Simulation summary

BaMgGe in P4/nmm by LAK => unit-cell volume (Z = 2) 177.6 Å³, volume per atom 29.60 Å³
Sr4As2O in I4/mmm by LDA => unit-cell volume (14 atoms) 363.4 Å³
HfP₂Rh₂Zr in R3m by LDA => unit-cell volume (hexagonal axes) 304.3 Å³, number of atoms in the cell 18, volume per atom 16.91 Å³
D023 ZrAl3 in I4/mmm by r²SCAN => unit-cell volume 275.7 Å³, number of formula units Z 4
InNP₃Y₃ in P4/mmm by SevenNet-0 (machine-learned potential) => unit-cell volume (8 atoms) 170.0 Å³
HgO in Pm-3n by r²SCAN => unit-cell volume (Z = 6) 261.0 Å³, volume per atom 21.75 Å³
2H-AgGaO2 in P63/mmc by PET-OMat-S (machine-learned potential) => unit-cell volume (Z = 2) 100.1 Å³, volume per atom 12.51 Å³
Cu₂LiNaO₄ in P-1 by PBE => unit-cell volume 88.51 Å³, number of atoms in the cell 8, volume per atom 11.06 Å³